AuPdAgF<sub>6</sub>(1 0 1) surface [P4<sub>2</sub>nm, no. 102] (AgF-terminated, with F beneath, from the bulk band edges) was studied in HSE06 hybrid DFT, where its E<sub>vac</sub> − E<sub>CBM</sub> equals 7.02 eV.

Within r2SCAN meta-GGA, Sn<sub>2</sub>Hf<sub>3</sub>S<sub>8</sub>(3 1 -1) surface [C2/m, no. 12] (S-terminated, with S and Hf beneath, from the bulk band edges) is found to have an E<sub>vac</sub> − E<sub>CBM</sub> of 4.72 eV.

NdCsP<sub>4</sub>O<sub>12</sub>(1 0 0) surface [P2<sub>1</sub>, no. 4] (O-terminated, with O and P beneath, from the bulk band edges) was studied in r2SCAN meta-GGA (remark: 4f levels left out), where its E<sub>vac</sub> − E<sub>CBM</sub> equals 2.38 eV.

ordered Ba<sub>0.75</sub>Sr<sub>0.25</sub>O(1 3 0) surface [Cmmm, no. 65] (terminated by a half layer of BaSr, with O beneath, from the bulk band edges) was studied in HSE06 hybrid DFT, where its E<sub>vac</sub> − E<sub>CBM</sub> equals -0.33 eV.

Within AM05, ordered GaP<sub>0.8</sub>As<sub>0.2</sub>(1 0 0) surface [I-4m2, no. 119] (7.8 Å thick layer) is found to have an E<sub>vac</sub> − E<sub>CBM</sub> of 3.89 eV.

Within r2SCAN meta-GGA, Cu<sub>2</sub>BaGeS<sub>4</sub>(10-12) surface [P3<sub>1</sub>21, no. 152] (CuS<sub>2</sub>-terminated, with Ge beneath, from the bulk band edges) is found to have an E<sub>vac</sub> − E<sub>CBM</sub> of 3.42 eV.

Within r2SCAN meta-GGA, half-Heusler CoTiAs(1 0 0) surface (terminated by a half layer of Co, with TiAs beneath, from the bulk band edges) is found to have an E<sub>vac</sub> − E<sub>CBM</sub> of 2.98 eV.

Within DFT (PBEsol), VMnKF<sub>6</sub>(11-20) surface [P312, no. 149] (10.9 Å thick layer) is found to have an E<sub>vac</sub> − E<sub>CBM</sub> of 4.23 eV.

Within vdW-DF-cx, an ultrathin sheet of Ge<sub>2</sub>PtS<sub>2</sub>Te<sub>2</sub> [C2/m, no. 12] (N = 3 layers) is found to have an E<sub>vac</sub> − E<sub>CBM</sub> of 5.19 eV.

Within r2SCAN+U, a (0 0 1) slab of neodymium orthoferrite (FeNdO<sub>3</sub>) (terminated by 2 O, with O beneath, from the bulk band edges) (remark: 4f levels left out) is found to have an E<sub>vac</sub> − E<sub>CBM</sub> of 3.17 eV.

Within HSE06 hybrid DFT, K<sub>3</sub>O<sub>3</sub>N(3 1 0) surface [I4cm, no. 108] (O-terminated, with a half layer of N, O, K, K and K<sub>2</sub>O<sub>2</sub> beneath, from the bulk band edges) is found to have an E<sub>vac</sub> − E<sub>CBM</sub> of 1.84 eV.

C<sub>4</sub>H<sub>14</sub>Br<sub>4</sub>N<sub>2</sub>Pb(1 1 2) surface [P-1, no. 2] (terminated by 2 Br, with H<sub>7</sub>Br beneath, from the bulk band edges) was studied in HSE06 hybrid DFT, where its E<sub>vac</sub> − E<sub>CBM</sub> equals 2.93 eV.

Within r2SCAN meta-GGA, UPb<sub>2</sub>CaO<sub>6</sub>(0 0 1) surface [P2<sub>1</sub>/c, no. 14] (PbO-terminated, with O beneath, from the bulk band edges) is found to have an E<sub>vac</sub> − E<sub>CBM</sub> of 3.67 eV.

The (101) surface of SiTe2 [I-42d] (ending in half a plane of Te over Te and Si, from the bulk band edges) was studied in HSE06 hybrid DFT, where its E<sub>vac</sub> − E<sub>CBM</sub> equals 4.31 eV.

Within HSE06 hybrid DFT, BiGaPd<sub>2</sub>Zr<sub>2</sub>(1 1 0) surface [I-42d, no. 122] (BiGaPd2Zr2-terminated, with BiGaPd2Zr2 beneath, from the bulk band edges) is found to have an E<sub>vac</sub> − E<sub>CBM</sub> of 3.59 eV.

The (100) surface of ZnP2O6 [Cc] (ending in O over O, half a plane of O and P, from the bulk band edges) was studied in HSE06 hybrid DFT, where its E<sub>vac</sub> − E<sub>CBM</sub> equals 4.64 eV.